DFT results

Task: estimate the PET-OMAD-S (machine-learned potential) result for Ga5AlN2As4 (space group Cm).
Answer: cell volume (24 atoms) 438.2 Å³

Task: estimate the rMS-RPBEl result for PuIn2 (space group No. 191) (remark: not the ground state).
Answer: volume of the unit cell (3 atoms) 75.42 Å³

Task: estimate the PBE result for zinc metavanadate (space group No. 12).
Answer: cell volume V 243.3 Å³ and number of formula units Z 2

Task: estimate the PBE+U result for Rb3VF8 (space group No. 186).
Answer: volume of the unit cell (Z = 2) 426.7 Å³

Q: What does PBEsol give for Hf3ZrSe8 (space group No. 47) (remark: doubtful: it relaxed to a cell whose proportions differ from the given one's by over 8%)?
A: The conventional cell volume is 268.4 Å³, the number of formula units Z is 1 and the volume per atom is 22.37 Å³.

Q: What does PBEsol give for orthorhombic zinc tin nitride (space group No. 33)?
A: The conventional cell volume is 214.1 Å³ and the number of atoms in the cell is 16.

Task: estimate the r2SCAN result for SrTaN2 (space group No. 129).
Answer: volume of the unit cell 126.7 Å³ and number of formula units Z 2

Task: estimate the PBEsol result for Pb5S2SeTe2 (space group I4mm).
Answer: unit cell volume 596.3 Å³ and number of formula units Z 2

Q: What does PET-OMat-S (machine-learned potential) give for 3R-calcium disilicide?
A: The cell volume V (hexagonal axes) is 203.7 Å³ and the number of formula units Z is 3.

Q: What does BLYP give for Na3Li(SO4)2·6H2O (space group R3c)?
A: The unit cell volume (hexagonal axes) is 1993 Å³ and the number of formula units Z is 6.

Q: What does MACE-MPA-0 (machine-learned potential) give for Ru3IrO8 (space group No. 12)?
A: The volume of the unit cell (24 atoms) is 263.9 Å³.

Task: estimate the HSE12 result for V4GaSnC2 (space group P-6m2).
Answer: cell volume V 97.75 Å³, number of formula units Z 1 and volume per atom 12.22 Å³

Task: estimate the PBE result for RhPtAl2 (space group No. 123).
Answer: cell volume V (Z = 1) 56.56 Å³ and volume per atom 14.14 Å³

Q: What does r²SCAN+rVV10 give for CaAlTeI3 (space group P21/m)?
A: The cell volume (12 atoms) is 454.7 Å³.

Q: What does N12 give for ZnAc2O4 (space group I4/mmm)?
A: The volume of the unit cell (Z = 2) is 204.1 Å³.

Task: estimate the SevenNet-0 (machine-learned potential) result for InAl2As2Sb (space group No. 156).
Answer: volume of the unit cell 166.4 Å³ and number of formula units Z 1

Task: estimate the MACE-MPA-0 (machine-learned potential) result for Ti6TlSnC2 (space group No. 225).
Answer: volume of the conventional unit cell (Z = 4) 601.5 Å³ and volume per atom 15.04 Å³

Q: What does r²SCAN+D4 give for zinc-blende aluminium nitride?
A: The unit cell volume is 82.80 Å³ and the number of formula units Z is 4.

Q: What does vdW-DF3-opt2 give for chalcopyrite silver aluminium diselenide?
A: The unit cell volume (Z = 4) is 393.8 Å³.

Q: What does r2SCAN give for Hf4PdPt3 (space group Pm)?
A: The unit cell volume is 148.9 Å³ and the number of atoms in the cell is 8.

Task: estimate the PBE result for ordered NiGe0.5Si0.5 (space group No. 25).
Answer: unit cell volume (4 atoms) 50.26 Å³

Q: What does r2SCAN give for HfTi2Te3H6 (space group Cm)?
A: The unit-cell volume (Z = 2) is 308.3 Å³ and the volume per atom is 12.85 Å³.

Q: What does r2SCAN give for elpasolite Cs2NaLuF6?
A: The unit-cell volume is 721.2 Å³ and the number of atoms in the cell is 40.

Task: estimate the r²SCAN+U result for Na2CoU2(C2O4)6·4H2O (space group No. 2).
Answer: unit cell volume 585.1 Å³, number of formula units Z 1 and volume per atom 11.04 Å³